DFT results

Q: What does r2SCAN give for Zr2Ir (Pnma)?
A: The conventional cell volume is 246.4 Å³ and the number of atoms in the cell is 12.

Task: estimate the PET-OMat-S (machine-learned potential) result for ThSi2-type BaGe2.
Answer: conventional cell volume 344.8 Å³ and number of formula units Z 4

Task: estimate the HSE06 result for GeSnC (I41md) (remark: doubtful: it relaxed to a cell whose proportions differ from the given one's by over 8%).
Answer: conventional cell volume 219.0 Å³ and number of atoms in the cell 12

Q: What does r2SCAN give for zinc-blende MgSe (F-43m)?
A: The conventional cell volume is 210.4 Å³ and the number of atoms in the cell is 8.

Q: What does PBEsol give for Ti2CoIrGe2 (Pmc21)?
A: The conventional cell volume (12 atoms) is 170.3 Å³ and the volume per atom is 14.19 Å³.

Q: What does r2SCAN+rVV10 give for Rb2O (I4/m)?
A: The conventional cell volume (24 atoms) is 846.5 Å³.

Q: What does PBEsol give for Al2TaNbO8 (P-1)?
A: The conventional cell volume is 241.0 Å³ and the number of formula units Z is 2.

Task: estimate the HSE06 result for Gd3AlO (P-4m2).
Answer: conventional cell volume (5 atoms) 109.9 Å³

Task: estimate the PBEsol result for Mg5NiO6 (C2/m).
Answer: conventional cell volume (Z = 2) 222.0 Å³ and volume per atom 9.251 Å³

Q: What does PET-OMat-S (machine-learned potential) give for Ga4Sb3N (Pm-3m)?
A: The conventional cell volume (Z = 1) is 174.4 Å³.

Q: What does r2SCAN+rVV10 give for Cu2WO4 (C2/c)?
A: The conventional cell volume (28 atoms) is 343.6 Å³.

Q: What does r2SCAN+rVV10 give for Fr2Te (P63/mmc)?
A: The conventional cell volume (Z = 2) is 297.5 Å³.

Task: estimate the r2SCAN result for TeO2 (Fdd2).
Answer: conventional cell volume (24 atoms) 380.2 Å³

Task: estimate the PBE result for Mg3F2Br4 (I4/mmm).
Answer: conventional cell volume 470.4 Å³, number of formula units Z 2 and volume per atom 26.13 Å³

Q: What does r2SCAN give for Sc2Mn3Fe (R-3m) (remark: doubtful)?
A: The conventional cell volume (hexagonal axes) is 254.6 Å³ and the number of atoms in the cell is 18.

Q: What does PBEsol give for Cu2InGaO4 (P-3m1)?
A: The conventional cell volume (8 atoms) is 97.63 Å³.

Q: What does optB86b-vdW give for Sc2AlN3 (I4/mmm)?
A: The conventional cell volume (12 atoms) is 126.1 Å³.

Q: What does PBEsol give for Nb2V2PdIn (Cmm2)?
A: The conventional cell volume (24 atoms) is 382.5 Å³ and the volume per atom is 15.94 Å³.

Task: estimate the LDA result for ZnIn (P63/mmc).
Answer: conventional cell volume 79.45 Å³ and number of formula units Z 2

Q: What does PBEsol give for TaNbO4 (Cmmm)?
A: The conventional cell volume is 140.1 Å³ and the number of formula units Z is 2.

Task: estimate the r2SCAN result for Ba4CaS5 (I4/mmm).
Answer: conventional cell volume 628.0 Å³, number of formula units Z 2 and volume per atom 31.40 Å³

Task: estimate the r2SCAN result for Y2TeS (R-3m).
Answer: conventional cell volume (hexagonal axes) 300.7 Å³, number of formula units Z 3 and volume per atom 25.06 Å³

Q: What does PBEsol give for AgBi2S3F (P21/m)?
A: The conventional cell volume (Z = 2) is 291.9 Å³.

Q: What does r2SCAN give for Ba3HfTi2O9 (P-3m1)?
A: The conventional cell volume (15 atoms) is 199.8 Å³ and the volume per atom is 13.32 Å³.

Task: estimate the r2SCAN result for Sc2Fe3Ir (R-3m).
Answer: conventional cell volume (hexagonal axes) 274.9 Å³, number of atoms in the cell 18 and volume per atom 15.27 Å³

Q: What does optPBE-vdW give for CS2 (C2/c)?
A: The conventional cell volume is 336.2 Å³ and the number of formula units Z is 4.

Q: What does PET-MAD-S 1.6+D3(BJ) (machine-learned potential) give for Bi4S3SeTe2 (R3m)?
A: The conventional cell volume (hexagonal axes, 30 atoms) is 875.2 Å³ and the volume per atom is 29.17 Å³.

Q: What does optB88-vdW give for Ba2Bi2O2S3 (C2/m)?
A: The conventional cell volume (Z = 2) is 462.4 Å³.

Task: estimate the r2SCAN+D3(BJ) result for Nb2ReWSe8 (Cm).
Answer: conventional cell volume (24 atoms) 500.8 Å³

Q: What does r2SCAN give for Sc3ZnB4 (Pmmm)?
A: The conventional cell volume (Z = 1) is 96.96 Å³ and the volume per atom is 12.12 Å³.

Task: estimate the PBE result for NaAu3Al2 (P6/mmm).
Answer: conventional cell volume 119.6 Å³, number of formula units Z 1 and volume per atom 19.94 Å³

Q: What does r2SCAN+D3(BJ) give for Hf2ZrSSe5 (Cm)?
A: The conventional cell volume is 446.5 Å³ and the number of atoms in the cell is 18.